{"compound": "ScCo2Ga4", "space_group": "R-3m, No. 166", "method": "optPBE-vdW", "conventional cell volume (hexagonal axes) [Å³]": 316.4, "number of atoms in the cell": 21}
{"compound": "VTiO4", "space_group": "Cmmm, No. 65", "method": "SevenNet-0 (machine-learned potential)", "volume of the unit cell (Z = 2) [Å³]": 126.2}
{"compound": "Hf2Cr3Co", "space_group": "C2/m", "method": "r2SCAN", "unit cell volume (12 atoms) [Å³]": 181.9, "volume per atom [Å³]": 15.16}
{"compound": "PuCo2Si2", "space_group": "Fmmm, No. 69", "method": "MACE-MPA-0 (machine-learned potential)", "conventional cell volume (Z = 4) [Å³]": 301.0}
{"compound": "CsAg3Te2", "space_group": "C2/m", "method": "r2SCAN", "conventional cell volume [Å³]": 473.0, "number of atoms in the cell": 12}
{"compound": "La3AuIn2Se8", "space_group": "I-42d, No. 122", "method": "r2SCAN", "cell volume V (112 atoms) [Å³]": 3164, "volume per atom [Å³]": 28.25}
{"compound": "Ba2TlSn", "space_group": "P4/mmm, No. 123", "method": "r2SCAN", "unit cell volume (Z = 1) [Å³]": 154.1}
{"compound": "Ni4CdGa3Pb", "space_group": "P4/nmm", "method": "PBEsol", "unit-cell volume (18 atoms) [Å³]": 259.6, "volume per atom [Å³]": 14.42}